Crystal, Space group, Functional, Result
ScZr2Ni4Ge2Si2, No. 71, r2SCAN, "free-carrier plasma frequency 2.35 eV; vF,rms 2.18 ×10⁵ m/s; λ × ρ0 25.3 ×10⁻¹⁶ Ω m²; ωp,min 1.47 eV; largest intraband plasma frequency 2.91 eV; best-axis ρλ 16.0 ×10⁻¹⁶ Ω m²"
Sr3BiSe4, No. 139, r2SCAN+rVV10, "free-carrier plasma frequency 4.13 eV; vF,rms 13.0 ×10⁵ m/s; λ × ρ0 37.6 ×10⁻¹⁶ Ω m²; ωp,min 0.16 eV; largest intraband plasma frequency 5.05 eV; best-axis ρλ 25.1 ×10⁻¹⁶ Ω m²"
Fe4Pt, No. 87, r2SCAN, "free-carrier plasma frequency 5.82 eV; vF,rms 5.55 ×10⁵ m/s; λ × ρ0 10.2 ×10⁻¹⁶ Ω m²; ωp,min 5.45 eV; largest intraband plasma frequency 5.99 eV; best-axis ρλ 10.1 ×10⁻¹⁶ Ω m²"
Zr6AlSb2, No. 189, r2SCAN, "free-carrier plasma frequency 2.02 eV; vF,rms 3.42 ×10⁵ m/s; λ × ρ0 42.1 ×10⁻¹⁶ Ω m²; ωp,min 1.39 eV; largest intraband plasma frequency 2.88 eV; best-axis ρλ 21.1 ×10⁻¹⁶ Ω m²"
Ca3YV4O12, Pm, r2SCAN+U, "free-carrier plasma frequency 1.66 eV; vF,rms 3.50 ×10⁵ m/s; λ × ρ0 62.5 ×10⁻¹⁶ Ω m²; ωp,min 0.01 eV; largest intraband plasma frequency 2.20 eV; best-axis ρλ 36.9 ×10⁻¹⁶ Ω m²"
Ta4Nb5Rh, No. 123, r2SCAN, "free-carrier plasma frequency 5.88 eV; vF,rms 4.50 ×10⁵ m/s; λ × ρ0 7.13 ×10⁻¹⁶ Ω m²; ωp,min 4.30 eV; largest intraband plasma frequency 6.53 eV; best-axis ρλ 5.78 ×10⁻¹⁶ Ω m²"
Mg2PdCu2, No. 166, r2SCAN, "free-carrier plasma frequency 6.45 eV; vF,rms 9.58 ×10⁵ m/s; λ × ρ0 11.7 ×10⁻¹⁶ Ω m²; ωp,min 5.38 eV; largest intraband plasma frequency 6.92 eV; best-axis ρλ 10.5 ×10⁻¹⁶ Ω m²"
Y5Rh4Cu, P4/mmm, r2SCAN, "free-carrier plasma frequency 4.22 eV; vF,rms 5.28 ×10⁵ m/s; λ × ρ0 15.7 ×10⁻¹⁶ Ω m²; ωp,min 3.98 eV; largest intraband plasma frequency 4.34 eV; best-axis ρλ 13.7 ×10⁻¹⁶ Ω m²"
Cu3SnS4, No. 215, r2SCAN, "free-carrier plasma frequency 2.98 eV; vF,rms 3.69 ×10⁵ m/s; λ × ρ0 21.6 ×10⁻¹⁶ Ω m²"
Pd6Au5Sb, No. 71, r2SCAN, "free-carrier plasma frequency 5.00 eV; vF,rms 7.60 ×10⁵ m/s; λ × ρ0 15.7 ×10⁻¹⁶ Ω m²; ωp,min 4.65 eV; largest intraband plasma frequency 5.56 eV; best-axis ρλ 13.3 ×10⁻¹⁶ Ω m²"
DyIr3B2, No. 191, r2SCAN, "free-carrier plasma frequency 4.28 eV; vF,rms 5.82 ×10⁵ m/s; λ × ρ0 16.7 ×10⁻¹⁶ Ω m²; ωp,min 3.33 eV; largest intraband plasma frequency 5.73 eV; best-axis ρλ 9.88 ×10⁻¹⁶ Ω m²"
Y4P2Se, No. 166, r2SCAN+rVV10, "free-carrier plasma frequency 2.52 eV; vF,rms 4.10 ×10⁵ m/s; λ × ρ0 33.2 ×10⁻¹⁶ Ω m²; ωp,min 1.82 eV; largest intraband plasma frequency 2.81 eV; best-axis ρλ 26.8 ×10⁻¹⁶ Ω m²"
Mg8Ag2Ga, No. 71, r2SCAN, "free-carrier plasma frequency 5.61 eV; vF,rms 9.37 ×10⁵ m/s; λ × ρ0 15.5 ×10⁻¹⁶ Ω m²; ωp,min 5.19 eV; largest intraband plasma frequency 6.15 eV; best-axis ρλ 13.2 ×10⁻¹⁶ Ω m²"
LaPd6Al, No. 123, r2SCAN, "free-carrier plasma frequency 3.11 eV; vF,rms 3.90 ×10⁵ m/s; λ × ρ0 23.9 ×10⁻¹⁶ Ω m²; ωp,min 3.03 eV; largest intraband plasma frequency 3.25 eV; best-axis ρλ 22.4 ×10⁻¹⁶ Ω m²"
Ti3W2MoB4, No. 38, r2SCAN, "free-carrier plasma frequency 3.89 eV; vF,rms 4.56 ×10⁵ m/s; λ × ρ0 15.4 ×10⁻¹⁶ Ω m²; ωp,min 3.05 eV; largest intraband plasma frequency 5.16 eV; best-axis ρλ 9.00 ×10⁻¹⁶ Ω m²"
MgNi5Al4, P4/mmm, r2SCAN, "free-carrier plasma frequency 6.17 eV; vF,rms 6.18 ×10⁵ m/s; λ × ρ0 8.28 ×10⁻¹⁶ Ω m²; ωp,min 5.67 eV; largest intraband plasma frequency 6.41 eV; best-axis ρλ 7.58 ×10⁻¹⁶ Ω m²"
Pt6TlSn, P4/mmm, r2SCAN, "free-carrier plasma frequency 2.64 eV; vF,rms 2.88 ×10⁵ m/s; λ × ρ0 21.8 ×10⁻¹⁶ Ω m²; ωp,min 2.63 eV; largest intraband plasma frequency 2.64 eV; best-axis ρλ 21.7 ×10⁻¹⁶ Ω m²"
Ba3Au4Al4, No. 63, r2SCAN, "free-carrier plasma frequency 2.25 eV; vF,rms 3.34 ×10⁵ m/s; λ × ρ0 34.9 ×10⁻¹⁶ Ω m²; ωp,min 2.17 eV; largest intraband plasma frequency 2.36 eV; best-axis ρλ 31.5 ×10⁻¹⁶ Ω m²"
Y2Cu7Ga3, P2/m, r2SCAN, "free-carrier plasma frequency 5.14 eV; vF,rms 6.29 ×10⁵ m/s; λ × ρ0 12.5 ×10⁻¹⁶ Ω m²; ωp,min 4.60 eV; largest intraband plasma frequency 5.64 eV; best-axis ρλ 10.2 ×10⁻¹⁶ Ω m²"
SrMg6Zn6, No. 71, r2SCAN, "free-carrier plasma frequency 5.20 eV; vF,rms 7.68 ×10⁵ m/s; λ × ρ0 15.0 ×10⁻¹⁶ Ω m²; ωp,min 4.79 eV; largest intraband plasma frequency 5.91 eV; best-axis ρλ 12.7 ×10⁻¹⁶ Ω m²"
MgMn2S4, No. 141, r2SCAN, "free-carrier plasma frequency 1.66 eV; vF,rms 2.72 ×10⁵ m/s; λ × ρ0 52.7 ×10⁻¹⁶ Ω m²; ωp,min 1.61 eV; largest intraband plasma frequency 1.69 eV; best-axis ρλ 48.8 ×10⁻¹⁶ Ω m²"
HfTaCo2, No. 63, r2SCAN, "free-carrier plasma frequency 3.47 eV; vF,rms 3.46 ×10⁵ m/s; λ × ρ0 16.8 ×10⁻¹⁶ Ω m²; ωp,min 3.41 eV; largest intraband plasma frequency 3.51 eV; best-axis ρλ 15.5 ×10⁻¹⁶ Ω m²"
YPd12B4, No. 204, r2SCAN, "free-carrier plasma frequency 3.03 eV; vF,rms 5.31 ×10⁵ m/s; λ × ρ0 29.4 ×10⁻¹⁶ Ω m²"
HfPdAl2, No. 63, r2SCAN, "free-carrier plasma frequency 4.05 eV; vF,rms 5.75 ×10⁵ m/s; λ × ρ0 18.1 ×10⁻¹⁶ Ω m²; ωp,min 3.79 eV; largest intraband plasma frequency 4.40 eV; best-axis ρλ 15.2 ×10⁻¹⁶ Ω m²"